Simulation summary

DFT (r2SCAN) run on orthorhombic VF3 (Imma) finished: cell volume (32 atoms) = 463.4 Å³
DFT (r2SCAN) run on tetragonal Sc2RuCo (P4/mmm) finished: cell volume = 62.50 Å³, number of atoms in the cell = 4
MACE-MPA-0 (machine-learned potential) run on orthorhombic NbAg2 (Immm) finished: cell volume = 105.4 Å³, number of formula units Z = 2, volume per atom = 17.57 Å³
DFT-PBE run on Sc2AlGaN4 (Pm) finished: cell volume = 204.8 Å³, number of formula units Z = 2, volume per atom = 12.80 Å³
DFT (r2SCAN) run on tetragonal MnHfTi4N5 (P4/nmm) finished: cell volume (Z = 2) = 226.8 Å³
DFT-PBE run on Y2NiMnO6 (P21/c) finished: cell volume = 219.8 Å³, number of atoms in the cell = 20
DFT (r2SCAN) run on Ru2O5 (C2/m) finished: cell volume (Z = 2) = 176.1 Å³
DFT (r2SCAN) run on tetragonal Mg2Zr2Zn (I4/mmm) finished: cell volume = 206.3 Å³, number of formula units Z = 2